Simulation summary

Within r2SCAN+D4, CuPS4 in P-1 is found to have a cell volume V of 291.8 Å³, a number of formula units Z of 2 and a volume per atom of 24.32 Å³.
NiRh3 in Pmmm was studied in r²SCAN, where its cell volume V equals 52.28 Å³, its number of formula units Z equals 1 and its volume per atom equals 13.07 Å³.
Within PET-OMat-S (machine-learned potential), CoPd8 in I4/mmm is found to have a cell volume V of 268.2 Å³ and a number of atoms in the cell of 18.
Na2BeB2O5 in C2/c was studied in GGA-PBE, where its cell volume V (Z = 4) equals 437.6 Å³.
Within r²SCAN, Ge2Si in Imm2 is found to have a cell volume V (12 atoms) of 261.5 Å³.
CN2Ti3 in P-3m1 was studied in GGA-PBEsol, where its cell volume V (6 atoms) equals 56.95 Å³ and its volume per atom equals 9.492 Å³.
Within GGA-PBEsol, Ge2Ru4Si2TaZr2 in Immm is found to have a cell volume V (Z = 2) of 339.4 Å³.
BaNa4Sb2 in R-3m was studied in PBEsol+D3(BJ), where its cell volume V (hexagonal axes) equals 606.0 Å³ and its number of formula units Z equals 3.
AlCo4Fe2Si in P4/mmm was studied in r²SCAN, where its cell volume V (Z = 1) equals 89.12 Å³.
Within r2SCAN+rVV10, GeLaSY in R3m is found to have a cell volume V (hexagonal axes) of 308.6 Å³, a number of formula units Z of 3 and a volume per atom of 25.72 Å³.
Ge5Y3 in P-62c was studied in r²SCAN, where its cell volume V (Z = 2) equals 343.7 Å³.
Within GGA-PBEsol, CN3Nb3Ti in P3m1 is found to have a cell volume V (Z = 1) of 84.03 Å³.